Simulation summary

Nb₄ZnInC₂ (niobium zinc indium carbide) (space group P6̄m2) / r2SCAN / orbital-resolved DOS at EF for Nb 4d (eV⁻¹ per Nb atom) 0.68 / orbital-resolved DOS at EF for Zn 3d (eV⁻¹ per Zn atom) 0.020 / orbital-resolved DOS at EF for In 5s (eV⁻¹ per In atom) 0.008 / orbital-resolved DOS at EF for In 5p (eV⁻¹ per In atom) 0.16 / orbital-resolved DOS at EF for C 2p (eV⁻¹ per C atom) 0.051
TaMoO₄ (tantalum molybdenum oxide) (space group I4₁md) / r²SCAN+U / cell volume per atom 12.0 A^3/atom
BiIn₃S₄ (bismuth indium sulfide) (space group Cc) / r²SCAN+rVV10 / C44 11.5 GPa / C55 17.8 GPa / C66 18.2 GPa / C15 0.8 GPa / C25 -5.4 GPa / C35 -8.0 GPa
InBN₂ (space group R3m) / LDA (remark: doubtful: it includes the strain energy of another functional's geometry) / formation enthalpy -0.16 eV atom⁻¹
ABW-type RbAlSiO₄ / r²SCAN+rVV10 / cell volume per atom 15.1 A^3/atom
Si2Te3S (space group Cm) / r²SCAN+rVV10 shifted to the HSE06 gap / refractive index at 589 nm approximately along c* 2.56 / n (λ = 589 nm, E at 9° to a) 2.94 / refractive index along the b axis at 589 nm 3.12
CaGa₂As₂ (calcium gallium arsenide) (space group R3̄m), hole carriers / HSE06 with spin–orbit coupling / highest power factor normalised by the relaxation time at room temperature 2.2 ×10¹⁰ W/(m K² s) / highest power factor normalised by the relaxation time at 600 K 5.9 ×10¹⁰ W/(m K² s) / highest power factor normalised by the relaxation time at 900 K 11 ×10¹⁰ W/(m K² s)
ZrNiAl₂ intermetallic (space group Cmcm) / r2SCAN (remark: metallic, and in good metals electrons carry most of the heat) / Pugh ratio (K/G) 1.69 / vl 6.77 km/s / transverse sound velocity 3.90 km/s / vm 4.33 km/s / Debye temp. 515 K / minimum lattice thermal conductivity 1.3 W m-1 K-1
Co₃RhPt₁₂ intermetallic (space group P4/mmm) / r2SCAN / formation enthalpy -0.10 eV atom⁻¹
rubidium hexafluorohafnate (space group P3̄m1) / HSE06+BSE / binding energy of the first direct exciton 3.104 eV / lowest bright exciton energy 6.850 eV / RI at 589 nm (incl. excitons) 1.554
Pb4SnSe5 (space group R-3m), Sb substituting for Sn, 1 in 4 / r2SCAN (remark: doubtful) / lattice constant c 53.10 Å
body-centered cubic niobium, substitutional Pd, 1 in every 32 substituted / LDA / DOS within ~0.4 eV of EF 1.341 states/eV per atom
SrAg2GeS4 (space group I222) / HSE06 / calculated energy band gap 1.41 eV; vs experiment: SrAg2GeS4 (tetragonal): band gap 1.73 eV
V₂CrNi intermetallic (space group P4/mmm) / r2SCAN / vanadium site moment 1.26 Bohr magnetons / chromium site moment -1.60 Bohr magnetons / nickel site moment 0.56 Bohr magnetons
CaSc₂S₄ (calcium scandium sulfide) (space group Pnma), F dopant on a S site, Wyckoff site 4c, atomic coordinates 0.47, 0.25, 0.28 / r²SCAN with HSE06 band edges / transition level ε(+/0) measured from the VBM 2.24 eV / donor ionization energy (+/0) 0.02 eV
ZrGa2 on 4H-SiC(000-1) / r²SCAN with HSE06 band edges (remark: this method failed its lab check) / n-type Schottky barrier height 1.48 eV / p-type Schottky barrier height 1.65 eV
Sr2Au4ZnSi3 (space group P-4m2) / r2SCAN / abs(CQ) for Zn 3.13 MHz / highest pure quadrupole resonance frequency of zinc 0.939 MHz
CuS₂/diamond (100) interface / r²SCAN with HSE06 band edges (remark: this method failed its lab check) / n-type Schottky barrier height 4.07 eV / p-type Schottky barrier height 1.23 eV
MgLiCuSnS₄ (space group I4̄), +1% (001) biaxial strain / HSE06 / lowest zone-center optical phonon frequency (negative if imaginary) 83.97 cm⁻¹
Nb6Mn5Ru (space group Immm) / r2SCAN / density of states at the Fermi level 0.32 per eV per atom
KAgF4 (space group Cmcm) / HSE06 / formation enthalpy -1.75 eV atom⁻¹
TiTeSe₄ (space group C2/m) / r²SCAN+rVV10 / bulk modulus K 33 GPa
CaCm₂S₄ (space group I4̄2d) / r2SCAN / Cm 6d orbital occupancy per atom 1.9 / Cm 5f orbital occupancy per atom 7.1 / occupied Cm 5f band center relative to the VBM -2.52 eV / number of electrons in occupied 3p states per S atom 4.8 / occupied S 3p band center relative to the valence band maximum -2.20 eV
CoNi₃Zn intermetallic (space group P2₁/m) / r²SCAN with spin–orbit coupling / total spin magnetisation (μ₀M_spin) 0.72 T